{"compound": "CuAg2AsS4", "space_group": "Ama2, No. 40", "method": "DFT (r2SCAN)", "unit cell volume (32 atoms) [Å³]": 662.6}
{"compound": "Mo3Ta", "space_group": "I4/mmm, No. 139", "method": "SevenNet-l3i5 (machine-learned potential)", "volume of the conventional unit cell (8 atoms) [Å³]": 131.6, "volume per atom [Å³]": 16.45}
{"compound": "Ga2InSb3", "space_group": "P63mc, No. 186", "method": "r²SCAN+D4", "cell volume [Å³]": 367.6, "number of atoms in the cell": 12}
{"compound": "CuCa2O2Br2", "space_group": "I4/mmm, No. 139", "method": "r²SCAN+U+rVV10", "unit-cell volume (Z = 2) [Å³]": 254.4}
{"compound": "NaCl-type ytterbium(II) sulfide", "method": "DFT (PBE)", "cell volume V (Z = 4) [Å³]": 173.5}
{"compound": "CoAgTe4", "space_group": "P21/c, No. 14", "method": "r²SCAN+rVV10", "volume of the conventional unit cell (Z = 2) [Å³]": 291.2}
{"compound": "BaNi2V2O8", "space_group": "R-3", "method": "r²SCAN+U", "volume of the unit cell (hexagonal axes) [Å³]": 494.5, "number of atoms in the cell": 39}
{"compound": "LaMn4As12", "space_group": "Im-3", "method": "DFT (r2SCAN)", "unit-cell volume (Z = 2) [Å³]": 651.8}